Computed values

Ag3Cd2Al3 in P3m1 by r2SCAN => volume of the unit cell 141.8 Å³, number of formula units Z 1, volume per atom 17.72 Å³
orthorhombic Hf2ZnGa5 in Cmmm by PBEsol => unit cell volume (Z = 2) 264.1 Å³, volume per atom 16.51 Å³
In3GaAl3Sb7 in R3m by HSE06 => unit-cell volume (hexagonal axes) 1330 Å³, number of atoms in the cell 42
hexagonal Pd3Cd in P6_3/mmc by HISS => conventional cell volume 128.2 Å³, number of atoms in the cell 8, volume per atom 16.02 Å³